First-principles data

Task: estimate the rVV10 result for Ti$_4$SnGeAs$_2$Te$_4$ (I$\bar{4}$2m).
Answer: unit cell volume 514.0 Å³ and number of atoms in the cell 24

Q: What does SevenNet-0 (machine-learned potential) give for KLaC$_2$O$_6$ (Pmn2$_1$)?
A: The unit cell volume is 286.7 Å³, the number of atoms in the cell is 20 and the volume per atom is 14.33 Å³.